{"formula": "BaCuO₂Cl", "sg": "Cmcm, orthorhombic", "xc": "DFT-r2SCAN", "abs(CQ) for Cu [MHz]": 69.3, "highest NQR transition frequency for Cu [MHz]": 34.7, "EFG tensor eigenvalue Vzz for O [×10²¹ V/m²]": -11.3, "asymmetry parameter of the electric field gradient at O": 0.07, "abs(CQ) for O [MHz]": 6.98, "highest NQR transition frequency for O [MHz]": 2.09}
{"formula": "HfZrCSb", "sg": "P3̄m1, trigonal", "xc": "DFT-r2SCAN", "abs(CQ) for Zr [MHz]": 12.1, "highest NQR transition frequency for Zr [MHz]": 3.64, "EFG tensor eigenvalue Vzz for Sb [×10²¹ V/m²]": -18.6, "asymmetry parameter of the electric field gradient at Sb": 0.00, "abs(CQ) for Sb [MHz]": 244, "highest NQR transition frequency for Sb [MHz]": 73.3}
{"formula": "Sc₂NiPdGa₄", "sg": "Amm2, orthorhombic", "xc": "DFT-r2SCAN", "abs(CQ) for Pd [MHz]": 66.0, "highest NQR transition frequency for Pd [MHz]": 19.5}
{"formula": "CaNiIn", "sg": "Pnma, orthorhombic", "xc": "DFT-r2SCAN", "abs(CQ) for Ni [MHz]": 6.17, "highest NQR transition frequency for Ni [MHz]": 3.14, "EFG tensor eigenvalue Vzz for In [×10²¹ V/m²]": 8.62, "asymmetry parameter of the electric field gradient at In": 0.21, "abs(CQ) for In [MHz]": 161, "highest NQR transition frequency for In [MHz]": 26.7}
{"formula": "Y₃Pd₂In", "sg": "P4/mmm, tetragonal", "xc": "DFT-r2SCAN", "abs(CQ) for In [MHz]": 180, "highest NQR transition frequency for In [MHz]": 29.9}
{"formula": "MgTa2(P2O7)3", "sg": "P21/c", "xc": "DFT-r2SCAN", "abs(CQ) for Ta [MHz]": 427, "highest NQR transition frequency for Ta [MHz]": 86.6}
{"formula": "MnNi₂Pd₆", "sg": "C2/m, monoclinic", "xc": "DFT-r2SCAN", "abs(CQ) for Ni [MHz]": 10.0, "highest NQR transition frequency for Ni [MHz]": 5.03}
{"formula": "BaAg₂SbAs", "sg": "P4/nmm, tetragonal", "xc": "r2SCAN+rVV10", "abs(CQ) for Sb [MHz]": 50.0, "highest NQR transition frequency for Sb [MHz]": 15.0, "EFG tensor eigenvalue Vzz for As [×10²¹ V/m²]": -19.2, "asymmetry parameter of the electric field gradient at As": 0.00, "abs(CQ) for As [MHz]": 144, "highest NQR transition frequency for As [MHz]": 72.2}
{"formula": "Zr(HPO4)2", "sg": "I41cd", "xc": "DFT-r2SCAN", "abs(CQ) for H [MHz]": 0.264, "highest NQR transition frequency for H [MHz]": 0.205, "EFG tensor eigenvalue Vzz for P [×10²¹ V/m²]": 2.93, "asymmetry parameter of the electric field gradient at P": 0.18}
{"formula": "La2MgGa4Al3", "sg": "P-4m2", "xc": "DFT-r2SCAN", "abs(CQ) for Mg [MHz]": 4.71, "highest NQR transition frequency for Mg [MHz]": 1.41}
{"formula": "Sc₂ZrPdCu₂Al₃", "sg": "Amm2, orthorhombic", "xc": "DFT-r2SCAN", "abs(CQ) for Zr [MHz]": 15.0, "highest NQR transition frequency for Zr [MHz]": 4.35, "EFG tensor eigenvalue Vzz for Pd [×10²¹ V/m²]": -5.60, "asymmetry parameter of the electric field gradient at Pd": 0.51, "abs(CQ) for Pd [MHz]": 89.4, "highest NQR transition frequency for Pd [MHz]": 25.6}
{"formula": "CsNbS₆", "sg": "Cc, monoclinic", "xc": "r2SCAN+rVV10", "abs(CQ) for Nb [MHz]": 33.3, "highest NQR transition frequency for Nb [MHz]": 5.45}